Ni5SbAs (P4/mmm, no. 123) by r²SCAN => Vzz(Sb) -2.27 ×10²¹ V/m², ηQ(Sb) 0.00, Sb quadrupolar coupling constant CQ (absolute value) 29.7 MHz, highest-frequency Sb NQR line 8.92 MHz, Vzz(As) 5.64 ×10²¹ V/m², ηQ(As) 0.00
PtGeS3 (C2/m, no. 12) by r2SCAN+rVV10 => electron density-of-states effective mass 0.39 m₀, Nc at 300 K 6.1e+18 per cm³, energy offset of the second conduction band from the first 0.99 eV, effective mass of holes 1.1 m₀, mh* (DOS) 1.2 m₀, effective density of states at the valence band edge at 300 K 3.3e+19 per cm³
Ni9Hf2Sc (R-3m, no. 166) by r²SCAN => total DOS at the Fermi energy calculated with SOC 0.82 per eV per atom, atomisation energy per atom including spin-orbit effects 5.17 eV per atom
ThCuAsO (P4/nmm) by r²SCAN => shear modulus G 69.0 GPa, Young's modulus of elasticity 177 GPa, transverse contraction ratio 0.28, density 9.66 g/cm3, bulk modulus (K) 131 GPa, Ranganathan–Ostoja-Starzewski anisotropy index 0.31